{"formula": "Cl3 Ni1", "sg": "R-3c", "xc": "PBEsol+DMFT", "electronic specific heat coefficient [mJ/(mol K²)]": 13.344}
{"formula": "PtNiGa", "sg": "P-1", "xc": "PBEsol+DMFT", "electronic specific heat coefficient [mJ/(mol K²)]": 3.954}
{"formula": "C4 Hf3 V1", "sg": "Pm-3m", "xc": "PBEsol+DMFT", "electronic specific heat coefficient [mJ/(mol K²)]": 7.912}
{"formula": "Co1 Nb1", "sg": "Pm-3m", "case": "using the CoV cell parameters", "xc": "PBEsol+DMFT", "electronic specific heat coefficient [mJ/(mol K²)]": 11.464}
{"formula": "IrCo2NiSi4", "sg": "Pmmm", "xc": "PBEsol+DMFT", "electronic specific heat coefficient [mJ/(mol K²)]": 9.712}
{"formula": "WCo", "sg": "R-3m", "xc": "PBEsol+DMFT", "electronic specific heat coefficient [mJ/(mol K²)]": 8.326}
{"formula": "Ru4CoAl5", "sg": "P4/mmm", "xc": "PBEsol+DMFT", "electronic specific heat coefficient [mJ/(mol K²)]": 20.02}
{"formula": "Ni3 Pt1", "sg": "R-3m", "case": "+1.5% [1-100]/[0001] shear strain", "xc": "PBEsol+DMFT", "electronic specific heat coefficient [mJ/(mol K²)]": 70.96}
{"formula": "MoSnSSe3", "sg": "P3m1", "xc": "PBEsol+DMFT", "electronic specific heat coefficient [mJ/(mol K²)]": 4.458}
{"formula": "Ta2V3Al", "sg": "R-3m", "xc": "PBEsol+DMFT", "electronic specific heat coefficient [mJ/(mol K²)]": 17.292}
{"formula": "Mn3 Si1(100) surface", "sg": "Pmmn", "case": "film thickness 4.1 Å", "xc": "PBEsol+DMFT", "electronic specific heat coefficient [mJ/(mol K²)]": 55.12}
{"formula": "Nb", "sg": "R-3m", "xc": "PBEsol+DMFT", "electronic specific heat coefficient [mJ/(mol K²)]": 3.873, "expt.": "Nb (Im-3m): Sommerfeld coefficient = 7.81 mJ/(mol K²)"}
{"formula": "anti-CdI2-type Ti2O", "sg": "P-3m1", "case": "+4.5% [11-20]/[1-100] shear strain", "xc": "PBEsol+DMFT", "electronic specific heat coefficient [mJ/(mol K²)]": 3.165}
{"formula": "Au1 Pt1 Ti1", "sg": "I4mm", "xc": "PBEsol+DMFT", "electronic specific heat coefficient [mJ/(mol K²)]": 3.729}
{"formula": "O1-LiTiS2", "xc": "PBEsol+DMFT", "electronic specific heat coefficient [mJ/(mol K²)]": 7.088}
{"formula": "C2 Ti1 Zr1", "sg": "P4/mmm", "xc": "PBEsol+DMFT", "electronic specific heat coefficient [mJ/(mol K²)]": 1.460}